Task: estimate the PBEsol result for tetragonal Bi in I4/mcm.
Answer: conventional cell volume (32 atoms) 988.2 Å³

Q: What does PET-OMat-S (machine-learned potential) give for orthorhombic Zr5HfN6 in Pmmm?
A: The conventional cell volume (Z = 1) is 144.6 Å³.

Task: estimate the r2SCAN result for rhombohedral AuSbAs2 in R3m.
Answer: conventional cell volume (hexagonal axes, Z = 3) 258.1 Å³ and volume per atom 21.51 Å³

Task: estimate the PBEsol result for PtHgSeTe in P4/mmm.
Answer: conventional cell volume (Z = 1) 87.31 Å³

Q: What does LC-ωPBE give for tetragonal Sr2GeTe2F2 in P-4m2?
A: The conventional cell volume is 181.6 Å³ and the number of atoms in the cell is 7.

Q: What does PET-OMat-S (machine-learned potential) give for rhombohedral Hf2NiAl3 in R-3m?
A: The conventional cell volume (hexagonal axes, 18 atoms) is 292.7 Å³.

Q: What does revPBE give for body-centered cubic K?
A: The conventional cell volume is 159.4 Å³ and the number of atoms in the cell is 2.

Task: estimate the r2SCAN result for tetragonal Ti2RhIr in P4/mmm.
Answer: conventional cell volume (4 atoms) 59.16 Å³

Q: What does PBEsol give for trigonal Cs2NaF3 in P-3m1?
A: The conventional cell volume (Z = 1) is 127.8 Å³.

Task: estimate the SevenNet-l3i5 (machine-learned potential) result for monoclinic Y6IrRhO14 in C2.
Answer: conventional cell volume 588.2 Å³, number of atoms in the cell 44 and volume per atom 13.37 Å³

Q: What does rVV10 give for tetragonal RuS in P4/nmm?
A: The conventional cell volume (4 atoms) is 74.87 Å³.

Task: estimate the r2SCAN result for tetragonal RbKO in P4/nmm.
Answer: conventional cell volume (Z = 2) 133.1 Å³

Q: What does r2SCAN give for hexagonal BaPt6Ga4 in P-6m2?
A: The conventional cell volume is 188.5 Å³ and the number of atoms in the cell is 11.

Q: What does r2SCAN give for LiMgAl2 in Fm-3m?
A: The conventional cell volume is 284.2 Å³ and the number of atoms in the cell is 16.

Q: What does r2SCAN+rVV10 give for cubic Sc3HgN in Pm-3m?
A: The conventional cell volume (5 atoms) is 85.80 Å³ and the volume per atom is 17.16 Å³.

Q: What does WC give for cubic ZrOs in Pm-3m?
A: The conventional cell volume is 34.43 Å³ and the number of atoms in the cell is 2.

Task: estimate the MACE-MPA-0+D3(BJ) (machine-learned potential) result for Cu2InScO4 in P312.
Answer: conventional cell volume (Z = 3) 323.4 Å³

Q: What does MACE-MPA-0+D3(BJ) (machine-learned potential) give for Ba2BiNbO6 in C2/m?
A: The conventional cell volume is 322.4 Å³ and the number of atoms in the cell is 20.

Q: What does r2SCAN give for cubic perovskite CsHgF3 in Pm-3m?
A: The conventional cell volume is 96.45 Å³, the number of atoms in the cell is 5 and the volume per atom is 19.29 Å³.

Task: estimate the r2SCAN+U result for tetragonal CoF3 in P4/mbm.
Answer: conventional cell volume (Z = 2) 110.5 Å³

Task: estimate the PBE result for D022 TaAl3.
Answer: conventional cell volume 127.9 Å³ and number of atoms in the cell 8

Task: estimate the r2SCAN+U result for monoclinic Sr2InMoO6 in P21/c.
Answer: conventional cell volume 265.6 Å³ and number of atoms in the cell 20

Q: What does r2SCAN+rVV10 give for fluorite-type PtSn2 in Fm-3m?
A: The conventional cell volume is 268.6 Å³, the number of atoms in the cell is 12 and the volume per atom is 22.38 Å³.

Q: What does r2SCAN+D3 give for marcasite-type RuSb2 in Pnnm?
A: The conventional cell volume is 127.0 Å³ and the number of atoms in the cell is 6.